Computed values

DFT (r2SCAN) predicts that P1 Re1 Zr1 (Pnma, orthorhombic) has a unit-cell volume of 188.5 Å³ and a number of atoms in the cell of 12.

DFT (PBEsol) predicts that cupric oxide (P4_2/mmc, tetragonal) has a cell volume of 42.69 Å³ and a number of formula units Z of 2.

DFT (LDA) predicts that selenium (R-3, rhombohedral) has a unit cell volume (hexagonal axes) of 423.1 Å³, a number of atoms in the cell of 18 and a volume per atom of 23.51 Å³.

DFT (r2SCAN) predicts that Cr2Co3Ir3 (Fmmm) (remark: doubtful) has a volume of the conventional unit cell of 408.4 Å³ and a number of formula units Z of 4.

DFT (PBEsol) gives AgAuSn (I4mm) a conventional cell volume (Z = 2) of 115.6 Å³.

DFT (r2SCAN) gives Cr1 N3 Ti3 (P4/mmm, tetragonal) a unit cell volume (Z = 1) of 72.24 Å³ and a volume per atom of 10.32 Å³.

MACE-MPA-0 (machine-learned potential) predicts that NiAuCuIn (P42/mmc) has a conventional cell volume (Z = 2) of 122.3 Å³.

DFT (PBEsol) predicts that K2 Se2 Zn1 (Ibam, orthorhombic) has a unit cell volume of 574.3 Å³ and a number of atoms in the cell of 20.

r2SCAN+rVV10 gives Hf1 Nb1 O6 Pb2 (P4/mmm, tetragonal) a unit cell volume of 136.4 Å³ and a number of formula units Z of 1.

DFT (r2SCAN) predicts that Mg7 Sr3 Zn2 (R-3m, rhombohedral) has a volume of the conventional unit cell (hexagonal axes) of 994.3 Å³, a number of atoms in the cell of 36 and a volume per atom of 27.62 Å³.

DFT (PBEsol) gives Bi2 Se1 Sn2 Te4 (Cm, monoclinic) a unit cell volume (Z = 2) of 590.6 Å³ and a volume per atom of 32.81 Å³.

LAK gives hexagonal pentatitanium trisilicide a unit cell volume (Z = 2) of 251.0 Å³ and a volume per atom of 15.69 Å³.

DFT (r2SCAN) predicts that Br1 Nb1 S1 (R3m, rhombohedral) has a cell volume (hexagonal axes, 36 atoms) of 823.3 Å³.

GFN1-xTB (tight binding) gives C4 Hf1 Si3 (P3m1, trigonal) a cell volume V of 100.4 Å³ and a number of atoms in the cell of 8.

r2SCAN+rVV10 gives Ge1 Ru1 Se1 (Pbca, orthorhombic) a unit cell volume (24 atoms) of 418.8 Å³ and a volume per atom of 17.45 Å³.

PET-MAD-S 1.6 (machine-learned potential) gives lanthanum hexaboride (Pm-3m, cubic) a cell volume of 72.63 Å³ and a number of formula units Z of 1.

HSE06+D3(BJ) gives Al2 Ge4 O11 (P-1, triclinic) a unit-cell volume (17 atoms) of 228.8 Å³.

rev-vdW-DF2 predicts that rhombohedral antimony has a volume of the unit cell (hexagonal axes) of 187.3 Å³ and a number of atoms in the cell of 6.

DFT (r2SCAN) predicts that Am1 O12 Re3 (P6_3/m, hexagonal) has a unit cell volume of 562.9 Å³ and a number of formula units Z of 2.

DFT (r2SCAN) predicts that Rb3AcU2O9 (P-3m1) has a unit cell volume (15 atoms) of 264.1 Å³ and a volume per atom of 17.61 Å³.

DFT (r2SCAN) predicts that Bi1 Ga1 In2 O5 (P-6m2, hexagonal) has a cell volume V of 124.4 Å³ and a number of atoms in the cell of 9.

DFT (PBEsol) predicts that Ni2Pd4In (Cmmm) has a cell volume V of 392.8 Å³ and a number of formula units Z of 4.

r2SCAN+U predicts that F6 Na2 Rb1 Ti1 (Pnnm, orthorhombic) has a cell volume V (Z = 2) of 304.0 Å³ and a volume per atom of 15.20 Å³.

AM05 predicts that beta-diplatinum silicide has a unit-cell volume (Z = 3) of 128.3 Å³.

DFT (r2SCAN) predicts that Ag1 Ca2 Cu1 (P2_1/m, monoclinic) has a unit cell volume of 202.2 Å³ and a number of formula units Z of 2.

SevenNet-l3i5 (machine-learned potential) predicts that CoAu2InBi (P3m1) has a volume of the conventional unit cell (Z = 1) of 114.4 Å³.

DFT (PBEsol) gives CoPt3 (Pmmm) a volume of the conventional unit cell of 56.40 Å³ and a number of formula units Z of 1.

DFT (PBEsol) predicts that α-rhombohedral boron has a unit-cell volume (hexagonal axes, 36 atoms) of 257.4 Å³ and a volume per atom of 7.150 Å³.

DFT (r2SCAN) gives Al5 Au1 Ni2 (P2, monoclinic) a unit cell volume of 111.4 Å³ and a number of formula units Z of 1.

PET-OMat-S (machine-learned potential) gives LaTi2Zn4 (I4/mmm) a volume of the conventional unit cell (14 atoms) of 256.4 Å³ and a volume per atom of 18.31 Å³.

revTPSS predicts that Os2 Si2 Y1 (I4/mmm, tetragonal) has a unit cell volume of 164.2 Å³ and a number of atoms in the cell of 10.

MACE-MPA-0 (machine-learned potential) gives Ge1 O8 Si1 Sn2 (Pmmm, orthorhombic) a unit cell volume of 129.6 Å³, a number of atoms in the cell of 12 and a volume per atom of 10.80 Å³.